First-principles data

Ga2AlAsSeS2 (Cm)
functional: HSE06 hybrid DFT
volume of the unit cell (14 atoms): 325.1 Å³

Cu2SiSeTe2 (Cmc21)
functional: DFT (PBEsol)
volume of the unit cell: 567.4 Å³
number of formula units Z: 4
volume per atom: 23.64 Å³